## SrMg2As2 (space group P-3m1), at 300 K
r2SCAN+rVV10 results
median free path (heat carriers): 40 nm
median speed (heat carriers): 2.6 km/s
median lifetime (heat carriers): 16 ps